Computed values

Within r²SCAN+U, LiMnW2O8 in C2/c, no. 15 is found to have a total magnetic moment of 4.00 μB/formula unit.
Within r²SCAN, YCoSn in P-62m, no. 189 is found to have a total magnetic moment of 0.00 μB/formula unit.
Within GGA-PBE, tetragonal perovskite SRO in I4/mcm, no. 140 is found to have a total magnetic moment of 1.64 μB/formula unit.
Within r²SCAN+rVV10, SrCrSnAs2 in R-3m, no. 166 (remark: the magnetic order is undecided) is found to have a total magnetic moment of 4.0 μB/formula unit.
Within HSE, Li2LaGaS4 in I-42m is found to have a total magnetic moment of 0.00 μB/formula unit.
HgZnSi2As4 in I-4 was studied in r²SCAN+rVV10, where its total magnetic moment equals 0.00 μB/formula unit.
Within r²SCAN, GdFe5Al4 in Pmmm, no. 47 is found to have a total magnetic moment of 4.39 μB/formula unit.
Within SOGGA, Hf5Mn4Cu in P4/mmm, no. 123 (remark: other calculations of this phase find no net moment) is found to have a total magnetic moment of 3.42 μB/formula unit.